Calculated properties

## Mn₂FeS₄ (space group Imma)
DFT (r2SCAN) results
D(EF): 0.27 per eV per atom

## RbSrCl₃ (space group Pnma), conduction electrons
HSE06 + SOC results
thermoelectric power at room temperature and a carrier density of 1e+18 cm⁻³: -380 μV/K
thermoelectric power at room temperature and a carrier density of 1e+19 cm⁻³: -191 μV/K
thermoelectric power at room temperature and a carrier density of 1e+20 cm⁻³: -58 μV/K

## C12H24N6O6S4 (space group P-1)
r2SCAN+rVV10 results
electron DOS effective mass: 6.4 mₑ
effective density of states for electrons at room temperature: 4.1e+20 cm⁻³
energy distance from the lowest conduction band to the next: 1.03 eV
hole effective mass mp*: 15 mₑ
mh* (DOS): 11 mₑ
Nv at room temperature: 9e+20 cm⁻³

## cubic titanium nitride (100) on top of orthorhombic strontium zirconate (010)
r2SCAN+rVV10 results
minimum interfacial distance: 2.11 Å
dipole-induced potential shift at the interface: 0.302 eV

## YbCu (space group Pnma)
DFT (r2SCAN) results
optical absorption per unit volume of a small spherical particle in water between 400 and 700 nm: 27 μm²/μm³
optical absorption per unit volume of a small spherical particle in water between 700 and 1350 nm: 4.4 μm²/μm³

## Pd₃V₂S₈ (space group P3̄m1), nanosheet, 1 layer
r2SCAN+D3(BJ)-ATM results
energy of cleavage: 0.40 J/m^2

## SrMg₂Au₂ (space group I4/mmm)
DFT (r2SCAN) results
average QTAIM charge of Sr: 1.42 e
average QTAIM charge of Mg: 1.46 e
average QTAIM charge of Au: -2.17 e

## BaCaAs₂ (space group P6̄m2)
PET-OMat-S+D3(BJ) (machine-learned potential) results
stiffness matrix element C44: 26.47 GPa
Poisson's ratio (Hill): 0.294
polycrystalline longitudinal sound velocity: 3.836 km s⁻¹
transverse elastic wave velocity in the polycrystal: 2.072 km s⁻¹
θD from the mean sound velocity: 219.6 K

## CaSn₃Te₄ (space group R3̄m)
r2SCAN+rVV10 results
volume per atom: 32.1 Å^3/atom

## Cs₃Sn₂I₂Br₅ (space group I4/mmm)
r2SCAN+rVV10 results
average QTAIM charge of Cs: 0.86 e
average QTAIM charge of Sn: 1.14 e
average QTAIM charge of I: -0.70 e
average QTAIM charge of Br: -0.69 e

## Pd₄CoNi₄ (space group I4/mmm)
DFT (PBEsol) results
net magnetization: 0.69 μ_B/atom

## YIrZn₂ (space group Pnma)
DFT (r2SCAN) results
reflectance (λ = 450 nm): 52 %
reflectance (λ = 550 nm): 48 %
reflectance (λ = 633 nm): 48 %
reflectance (λ = 650 nm): 48 %

## KLiNb₂S₆ (space group R3), +1% biaxial strain in the (10-10) plane
DFT (r2SCAN) results
hole effective mass mh* harmonically averaged over directions: 0.819 mₑ
energy difference ΔE with respect to the unstrained lattice: 0.721 meV/atom
average in-plane stress (tensile positive): 0.515 GPa

## In₂Te₂S (space group R3m), temperature: 600, bands: hse06, carriers: holes, doping: 19
strained cells' levels (r2SCAN, without spin-orbit coupling) results
hole deformation potential: 3.5 eV

## ScPtPd₂ (space group P4/mmm)
r2SCAN+SOC results
theoretical energy gap: 0.00 eV

## cubic gold(100) on top of tetragonal Mo₃B₂(201)
r2SCAN+rVV10 results
separation work: 3.14 J/m^2
minimum interfacial distance: 2.15 Å
contact potential across the interface: 0.305 eV